Within r2SCAN+rVV10, rhombohedral CsPrS₂ (R3̄m, No. 166) is found to have a one-dimensional rms displacement of Cs atoms at 298 K of 0.132 Å, a one-dimensional rms displacement of Pr atoms at 298 K of 0.091 Å and a one-dimensional rms displacement of S atoms at 298 K of 0.099 Å. The strontium self-interstitial in antiperovskite Sr₃SnO was studied in hybrid DFT (HSE06) (remark: further charges may be stable), where its (2+/+) thermodynamic transition level above the valence band edge equals 0.16 eV, its (2+/+) thermodynamic transition level below the conduction band edge equals 0.00 eV, its (+/0) thermodynamic transition level above the valence band edge equals 0.16 eV and its (+/0) thermodynamic transition level below the conduction band edge equals 0.00 eV. monoclinic Mg₂Rh (C2/m, No. 12) was studied in PET-MAD-S 1.6 (machine-learned potential), where its V/N equals 16.6 Å3/atom. Within DFT (r2SCAN), Zr2V3Ru (P63/mmc) is found to have a mean force-constant self-term for Zr of 161 N/m, a mean force-constant self-term for V of 137 N/m and a mean force-constant self-term for Ru of 183 N/m. a Hg₀.₃₁₂₅Zn₀.₆₈₇₅S₀.₇₅Se₀.₂₅/magnesium sulfide heterostructure, coherently strained to (001)-oriented ZnSe was studied in HSE06 with spin–orbit coupling, where its CBO (second layer − the first layer) equals 1.352 eV, its VBO (first layer − the second layer) equals 1.399 eV, its calculated band gap E_g of the first layer equals 1.788 eV and its calculated band gap E_g of the second layer equals 4.539 eV. Copper in an interstitial position in indium-oxygen glass (40 at.% In and 60 at.% O) was studied in hybrid DFT (HSE06) (remark: this method missed its lab check; a learned potential made the glass), where its standard deviation over sites of the vertical charge transition level above the VBM, charge +3 to +2 equals 0.10 eV and its standard deviation over sites of the vertical charge transition level above the VBM, charge +1 to +2 equals 0.48 eV. Within DFT (r2SCAN), Mg2Pd8Sb (C2/m) is found to have a bulk elastic modulus of 141 GPa. Within HSE06+D3, hexagonal CdI (P6₃/mmc, No. 194) is found to have a ΔH_f of -0.42 eV atom⁻¹. Hf2MnRu (Fm-3m) was studied in DFT (r2SCAN), where its ratio of absorption cross-section to particle volume for a small sphere suspended in water at wavelengths of 400 to 700 nm equals 10 μm²/μm³ and its ratio of absorption cross-section to particle volume for a small sphere suspended in water at wavelengths of 700 to 1350 nm equals 5.7 μm²/μm³. a Cd₀.₅₆₂₅Mg₀.₄₃₇₅Se₀.₆₈₇₅Te₀.₃₁₂₅/In₀.₁₈₇₅Al₀.₈₁₂₅As₀.₃₇₅Sb₀.₆₂₅ heterostructure, coherently strained to (110)-oriented GaSb was studied in HSE06 with spin–orbit coupling, where its VBO (first layer − the second layer) equals -1.11 eV, its calculated band gap E_g of the first layer equals 1.86 eV and its calculated band gap E_g of the second layer equals 1.45 eV. Within r2SCAN+rVV10, the tetragonal Ta₅Ge₃(110)/tetragonal InGaSb₂(100) [zincblende (110)] interface (remark: this method failed a lab check: work of separation) is found to have an interfacial work of separation of 2.36 J/m^2. Electrons in AgCuGa2O4 (P-6m2) was studied in r2SCAN with spin–orbit coupling (remark: The undoped crystal's own electrons and holes change the coefficient by 10 μV/K or more up to 10¹⁸ per cm³ at 600 K and up to 10¹⁹ at 900 K, and the second set's often at heavier doping and lower temperature too. Those values hang on the gap, and on giving electrons and holes the same relaxation time. r2SCAN usually makes a gap too narrow. HSE06 gives these bands a gap of 1.64 eV), where its S at carrier concentration 1e+18 cm⁻³ and T = 300 K equals -400 μV/K, its S at carrier concentration 1e+19 cm⁻³ and T = 300 K equals -210 μV/K and its S at carrier concentration 1e+20 cm⁻³ and T = 300 K equals -67 μV/K. hexagonal ScAlCO (P6₃mc, No. 186) was studied in hybrid DFT (HSE06), where its optical permittivity ε_opt equals 6.40, its n equals 2.53, its birefringence δ equals 0.334, its below-gap reflectance equals 0.188 and its electronic polarizability equals 7.12 Å³ per formula unit. Within rVV10, monoclinic C₆H₉N₃S₂ (P2₁, No. 4) is found to have a V/N of 11.6 Å3/atom. Within r2SCAN+rVV10, amorphous Sn56Zn44 oxide (remark: a learned potential made the glass) is found to have a Cahill minimum lattice thermal conductivity at 300 K of 0.99 W m⁻¹ K⁻¹, a high-T Cahill-Watson-Pohl minimum thermal conductivity of 1.1 W m⁻¹ K⁻¹, a compressional wave velocity of 5.36 km s⁻¹ and a shear wave speed of 2.72 km s⁻¹. Within DFT (r2SCAN), trigonal Ti₆ON (P3̄1c, No. 163) is found to have a ρ × λ (worst axis) of 45.9 ×10⁻¹⁶ Ω m². orthorhombic Ti₅Co₆Ni (Immm, No. 71) was studied in DFT (r2SCAN), where its total magnetic moment per atom equals 0.46 μ_B/atom. tetragonal Rb₂HgCl₂F₂ (I4/mmm, No. 139) was studied in r2SCAN+rVV10, where its occupation n_4p per Rb atom equals 6.0, its occupied Rb 4p band center relative to the valence band maximum equals -8.81 eV, its occupation n_5d per Hg atom equals 9.9, its occupied Hg 5d band center relative to the valence band maximum equals -4.72 eV, its occupation n_3p per Cl atom equals 5.7 and its occupied Cl 3p band center relative to the valence band maximum equals -1.52 eV. Within DFT (r2SCAN), orthorhombic YCo₂Si₄ (Pnma, No. 62) is found to have an Y 4d partial density of states at the Fermi level per eV per Y atom of 0.26, a Co 3d partial density of states at the Fermi level per eV per Co atom of 0.31 and a Si 3p partial density of states at the Fermi level per eV per Si atom of 0.14. Within DFT (r2SCAN), YMgNi2Ge2 (P-3m1) is found to have a magnitude of C_Q(Ge) of 30.8 MHz and a highest nuclear quadrupole resonance frequency of germanium of 5.13 MHz. Within DFT-PBEsol, the (112̄0) trigonal TiPt₃Si₆ surface (P3m1, No. 156) (3.8 Å slab) is found to have an electron work function of 4.78 eV. the (101) tetragonal ErCoGa₅ surface (P4/mmm, No. 123) (top layer Er, then Ga and, on the other side, top layer Ga, then Ga and CoGa) was studied in DFT (r2SCAN), where its mean E_surf equals 1.40 J/m^2 and its mean direction-averaged surface stress (tensile positive) equals 1.9 N/m. Within DFT (r2SCAN), tetragonal ZnGa₃As₄ (I4̄2m, No. 121) is found to have a V/N of 22.6 Å3/atom. The silicon self-interstitial in monoclinic Ca₄SiN₄ (P2₁/c, No. 14) was studied in hybrid DFT (HSE06) (remark: further charges may be stable), where its (+/-) thermodynamic transition level above the valence band edge equals 1.92 eV, its (+/-) thermodynamic transition level below the conduction band edge equals 0.54 eV, its (-/2-) thermodynamic transition level above the valence band edge equals 2.46 eV and its (-/2-) thermodynamic transition level below the conduction band edge equals 0.00 eV. Within r2SCAN+rVV10, the (110) surface of Co2ZnGe (P4/mmm) (10.0 Å film) is found to have a density of states within about 0.2 eV of the Fermi energy of 0.646 states/eV per atom. Within DFT (r2SCAN), the (113) orthorhombic MgNi₂Sn₂ surface (Pmmn, No. 59) (NM calculation) is found to have an electron work function of 4.32 eV. Within Boltzmann equation in r2SCAN, rhombohedral Sr₆CdZr(BO₃)₆ (R3̄, No. 148) is found to have a fractional contribution of intermode tunnelling to κ_ph at T = 300 K from the phonon Boltzmann equation in r2SCAN of 31.90 %, a highest-to-lowest directional ratio of lattice thermal conductivity κ_l at 300 K obtained by solving the BTE with r2SCAN force constants of 1.17, a κ_lat along the lowest-conductivity axis (T = 300 K, r²SCAN) of 1.38 W m⁻¹ K⁻¹, a r2SCAN BTE mode-averaged phonon linewidth normalized by frequency at 300 K of 4.11 % and a κ_l,avg (300 K, phonon BTE, r2SCAN) of 1.46 W m⁻¹ K⁻¹. tetragonal Si₃Ge₂Sn (I4̄m2, No. 119) (uniaxial strain ∥ [001]: -3.6%, transverse dimensions constant) was studied in GFN1-xTB (tight binding), where its wavenumber of the lowest-lying optical phonon at the Brillouin zone centre (negative if imaginary) equals 40.12 cm⁻¹. the (001) triclinic Mg₂Ta₂O₇ surface (P1̄, No. 2) (top layer a half layer of O, then O and Mg) was studied in DFT (r2SCAN), where its E_SS − E_V (filled surface states) equals 0.49 eV and its mean of the two principal surface stresses (tension positive) equals 1.1 N/m. Within DFT (r2SCAN), orthorhombic Sc₅ZrPd₆ (Immm, No. 71) is found to have an imaginary part of the interband dielectric function at 3 eV of 4.9 and an imaginary part of the interband dielectric function at 5 eV of 14. monoclinic Au₂Co₂TeO₆ (C2/m, No. 12) (under biaxial strain of +1.5% in the (010) plane) was studied in OFR2, where its highest spin moment of any atom equals 2.593 μ_B. orthorhombic Rh₂CdHg₃ (Cmmm, No. 65) (uniaxial [010] strain of +1.5%) was studied in SOGGA11, where its density of states within about 0.2 eV of the Fermi energy equals 0.408 states/eV per atom, its strain energy equals 0.591 meV/atom and its stress along the uniaxial loading direction (positive for tension) equals 1.053 GPa.